Cd$_{2}$PdLa (Cmcm, orthorhombic) was studied in r2SCAN meta-GGA, where its volume of the conventional unit cell (Z = 4) equals 371.8 Å³ and its volume per atom equals 23.24 Å³.
Within LAK, ScSI (Pmmn, orthorhombic) is found to have a cell volume of 187.1 Å³ and a number of formula units Z of 2.
Within r2SCAN+rVV10, PuY$_{3}$Cs$_{3}$Se$_{8}$ (R$\bar{3}$m, rhombohedral) is found to have a unit cell volume (hexagonal axes, 45 atoms) of 1528 Å³.
Within r2SCAN+rVV10, Ga$_{7}$Se$_{10}$ (C2, monoclinic) is found to have a volume of the unit cell (Z = 4) of 1689 Å³.
NiPd$_{5}$ (P4/mmm, tetragonal) was studied in r2SCAN meta-GGA, where its unit cell volume (6 atoms) equals 85.75 Å³ and its volume per atom equals 14.29 Å³.
Within r2SCAN meta-GGA, Pb7Ni8FeI8O48 (P1) is found to have a volume of the unit cell (72 atoms) of 946.1 Å³ and a volume per atom of 13.14 Å³.
TiZrSr$_{2}$O$_{6}$ (Amm2, orthorhombic) was studied in MACE-MPA-0 (machine-learned potential), where its unit-cell volume (20 atoms) equals 271.7 Å³ and its volume per atom equals 13.59 Å³.
PuAl3 (Pm-3m) was studied in r2SCAN meta-GGA, where its volume of the unit cell (4 atoms) equals 77.16 Å³.
HfIrSn (F-43m) was studied in DFT-LDA, where its volume of the conventional unit cell equals 244.0 Å³ and its number of atoms in the cell equals 12.
Within WC, Ga₂TeSSe (Cc) is found to have a unit cell volume of 567.0 Å³, a number of atoms in the cell of 20 and a volume per atom of 28.35 Å³.
TaNF (P4/nmm, tetragonal) was studied in r2SCAN meta-GGA, where its volume of the conventional unit cell (6 atoms) equals 75.84 Å³ and its volume per atom equals 12.64 Å³.
Ti$_{2}$CaSrO$_{6}$ (I$\bar{4}$2m, tetragonal) was studied in r2SCAN meta-GGA, where its conventional cell volume (20 atoms) equals 232.3 Å³.
Within PET-OMat-S (machine-learned potential), CrNi3S4 (P-43m) is found to have a cell volume V (8 atoms) of 139.8 Å³.
Within DFT (PBEsol), Al$_{2}$InSrAs (P3m1, trigonal) is found to have a cell volume V (Z = 1) of 126.0 Å³ and a volume per atom of 25.21 Å³.
InLa$_{3}$B (Pm$\bar{3}$m, cubic) was studied in r2SCAN+rVV10, where its cell volume V (Z = 1) equals 150.5 Å³.
Tl3Pu2SbSe6 (C2/m) was studied in r2SCAN+rVV10, where its volume of the unit cell equals 705.6 Å³ and its number of atoms in the cell equals 24.
Within PET-OMat-S (machine-learned potential), Au$_{2}$Yb (Fd$\bar{3}$m, cubic) is found to have a volume of the unit cell (Z = 8) of 495.6 Å³.
B$_{2}$SeS$_{2}$ (I$\bar{4}$, tetragonal) was studied in r2SCAN+rVV10, where its cell volume V (80 atoms) equals 1567 Å³.
Within MACE-MPA-0 (machine-learned potential), zeta-Ta$_{4}$C$_{3}$ is found to have a unit cell volume (hexagonal axes, Z = 3) of 258.4 Å³ and a volume per atom of 12.30 Å³.
Within DFT (PBEsol), α-PbO2-type tin(IV) oxide (Pbcn, orthorhombic) is found to have a unit cell volume (12 atoms) of 143.6 Å³.
C$_{8}$H$_{4}$ClN$_{2}$OTl (P2$_{1}$/c, monoclinic) was studied in r2SCAN+rVV10, where its volume of the conventional unit cell equals 835.0 Å³, its number of atoms in the cell equals 68 and its volume per atom equals 12.28 Å³.
Within SevenNet-l3i5 (machine-learned potential), HfNb3O8 (I-42m) is found to have a cell volume (Z = 2) of 269.1 Å³ and a volume per atom of 11.21 Å³.
Within EAM (force field), Cu$_{9}$AgAl$_{2}$Ni$_{3}$ (Cm, monoclinic) is found to have a volume of the unit cell (30 atoms) of 383.6 Å³.
ilmenite-type cadmium metastannate was studied in r2SCAN meta-GGA, where its unit cell volume (hexagonal axes) equals 390.0 Å³ and its number of atoms in the cell equals 30.